Computed values

CmCl3 (P63/m, no. 176), at 600 K by DFT (r2SCAN) -> cutoff frequency for 50% of the phonon heat transport in 100 nm grains 41 cm^-1, cutoff frequency for 90% of the phonon heat transport in 100 nm grains 173 cm^-1
NiTiF6 (R-3, no. 148), at 300 K by r2SCAN+U -> cutoff frequency for 50% of the phonon heat transport in 100 nm grains 84 cm^-1, cutoff frequency for 90% of the phonon heat transport in 100 nm grains 261 cm^-1
SrEr2S4 (Pnma, no. 62), at 600 K by DFT (r2SCAN) -> cutoff frequency for 50% of the phonon heat transport in 100 nm grains 49 cm^-1, cutoff frequency for 90% of the phonon heat transport in 100 nm grains 114 cm^-1
Y2HfO5 (Cmcm), at 300 K by DFT (r2SCAN) -> cutoff frequency for 50% of the phonon heat transport in 100 nm grains 86 cm^-1, cutoff frequency for 90% of the phonon heat transport in 100 nm grains 262 cm^-1
Mn2HfSe6 (C2/m, no. 12), at 600 K by r2SCAN+rVV10 -> cutoff frequency for 50% of the phonon heat transport in 100 nm grains 52 cm^-1, cutoff frequency for 90% of the phonon heat transport in 100 nm grains 108 cm^-1
NiMnO2(OH) (Cmc21, no. 36), at 300 K by r2SCAN+U -> cutoff frequency for 50% of the phonon heat transport in 100 nm grains 136 cm^-1, cutoff frequency for 90% of the phonon heat transport in 100 nm grains 287 cm^-1
Ba2PO3N (Pnma), at 300 K by DFT (r2SCAN) -> cutoff frequency for 50% of the phonon heat transport in 100 nm grains 49 cm^-1, cutoff frequency for 90% of the phonon heat transport in 100 nm grains 253 cm^-1
Sr2GeO4 (I4/mmm), at 600 K by DFT (r2SCAN) -> cutoff frequency for 50% of the phonon heat transport in 100 nm grains 98 cm^-1, cutoff frequency for 90% of the phonon heat transport in 100 nm grains 385 cm^-1
BaZrGe2O7 (C2, no. 5), at 300 K by DFT (r2SCAN) -> cutoff frequency for 50% of the phonon heat transport in 100 nm grains 81 cm^-1, cutoff frequency for 90% of the phonon heat transport in 100 nm grains 270 cm^-1
Pd3As2S8 (P-3m1, no. 164), at 600 K by r2SCAN+rVV10 -> cutoff frequency for 50% of the phonon heat transport in 100 nm grains 32 cm^-1, cutoff frequency for 90% of the phonon heat transport in 100 nm grains 126 cm^-1
BaSrAuN (Cmcm, no. 63), at 300 K by r2SCAN+rVV10 -> cutoff frequency for 50% of the phonon heat transport in 100 nm grains 96 cm^-1, cutoff frequency for 90% of the phonon heat transport in 100 nm grains 269 cm^-1
Ni2ScTaO6 (R3), at 600 K by r2SCAN+U -> cutoff frequency for 50% of the phonon heat transport in 100 nm grains 76 cm^-1, cutoff frequency for 90% of the phonon heat transport in 100 nm grains 199 cm^-1
Mo2TeSe3 (P-6m2), at 300 K by r2SCAN+rVV10 -> cutoff frequency for 50% of the phonon heat transport in 100 nm grains 82 cm^-1, cutoff frequency for 90% of the phonon heat transport in 100 nm grains 132 cm^-1
ZnBeTe2 (Cm, no. 8), at 600 K by r2SCAN+rVV10 -> cutoff frequency for 50% of the phonon heat transport in 100 nm grains 60 cm^-1, cutoff frequency for 90% of the phonon heat transport in 100 nm grains 108 cm^-1
SrIr2P2 (P3221, no. 154), at 300 K by DFT (r2SCAN) -> cutoff frequency for 50% of the phonon heat transport in 100 nm grains 62 cm^-1, cutoff frequency for 90% of the phonon heat transport in 100 nm grains 114 cm^-1
BiSeCl (Pnma, no. 62), at 300 K by r2SCAN+rVV10 -> cutoff frequency for 50% of the phonon heat transport in 100 nm grains 36 cm^-1, cutoff frequency for 90% of the phonon heat transport in 100 nm grains 125 cm^-1
RbCuGaF6 (C2), at 300 K by DFT (r2SCAN) -> cutoff frequency for 50% of the phonon heat transport in 100 nm grains 45 cm^-1, cutoff frequency for 90% of the phonon heat transport in 100 nm grains 189 cm^-1
CdSiN2 (I-42d), at 600 K by DFT (r2SCAN) -> cutoff frequency for 50% of the phonon heat transport in 100 nm grains 86 cm^-1, cutoff frequency for 90% of the phonon heat transport in 100 nm grains 444 cm^-1
MnF2 (Pa-3, no. 205), at 300 K by r2SCAN+U -> cutoff frequency for 50% of the phonon heat transport in 100 nm grains 91 cm^-1, cutoff frequency for 90% of the phonon heat transport in 100 nm grains 217 cm^-1
TiRhAs (F-43m, no. 216), at 300 K by DFT (r2SCAN) -> cutoff frequency for 50% of the phonon heat transport in 100 nm grains 109 cm^-1, cutoff frequency for 90% of the phonon heat transport in 100 nm grains 190 cm^-1
AgPdInO4 (Imma, no. 74), at 300 K by DFT (r2SCAN) -> cutoff frequency for 50% of the phonon heat transport in 100 nm grains 110 cm^-1, cutoff frequency for 90% of the phonon heat transport in 100 nm grains 312 cm^-1
Lu2GeO5 (C2/c, no. 15), at 300 K by DFT (r2SCAN) -> cutoff frequency for 50% of the phonon heat transport in 100 nm grains 54 cm^-1, cutoff frequency for 90% of the phonon heat transport in 100 nm grains 224 cm^-1
La3AlCrSe7 (P1, no. 1), at 300 K by r2SCAN+rVV10 -> cutoff frequency for 50% of the phonon heat transport in 100 nm grains 31 cm^-1, cutoff frequency for 90% of the phonon heat transport in 100 nm grains 105 cm^-1
MgNb4O10 (P1), at 300 K by DFT (r2SCAN) -> cutoff frequency for 50% of the phonon heat transport in 100 nm grains 84 cm^-1, cutoff frequency for 90% of the phonon heat transport in 100 nm grains 241 cm^-1
La3MoO6 (R-3), at 600 K by r2SCAN+U -> cutoff frequency for 50% of the phonon heat transport in 100 nm grains 53 cm^-1, cutoff frequency for 90% of the phonon heat transport in 100 nm grains 148 cm^-1
CrSbS4 (C2/m, no. 12), at 600 K by r2SCAN+rVV10 -> cutoff frequency for 50% of the phonon heat transport in 100 nm grains 88 cm^-1, cutoff frequency for 90% of the phonon heat transport in 100 nm grains 163 cm^-1
ScWN3 (P21/m, no. 11), at 600 K by DFT (r2SCAN) -> cutoff frequency for 50% of the phonon heat transport in 100 nm grains 97 cm^-1, cutoff frequency for 90% of the phonon heat transport in 100 nm grains 374 cm^-1
koettigite (Zn3(AsO4)2·8H2O), at 300 K by r2SCAN+rVV10 -> cutoff frequency for 50% of the phonon heat transport in 100 nm grains 66 cm^-1, cutoff frequency for 90% of the phonon heat transport in 100 nm grains 140 cm^-1
BiScO3 (Pnma, no. 62), at 300 K by DFT (r2SCAN) -> cutoff frequency for 50% of the phonon heat transport in 100 nm grains 73 cm^-1, cutoff frequency for 90% of the phonon heat transport in 100 nm grains 286 cm^-1
ZnMnGa4S8 (P-4), at 600 K by DFT (r2SCAN) -> cutoff frequency for 50% of the phonon heat transport in 100 nm grains 56 cm^-1, cutoff frequency for 90% of the phonon heat transport in 100 nm grains 92 cm^-1
MnScIrO6 (P-31c, no. 163), at 300 K by r2SCAN+U -> cutoff frequency for 50% of the phonon heat transport in 100 nm grains 92 cm^-1, cutoff frequency for 90% of the phonon heat transport in 100 nm grains 259 cm^-1
Pb2O3 (P21/c, no. 14), at 300 K by DFT (r2SCAN) -> cutoff frequency for 50% of the phonon heat transport in 100 nm grains 43 cm^-1, cutoff frequency for 90% of the phonon heat transport in 100 nm grains 286 cm^-1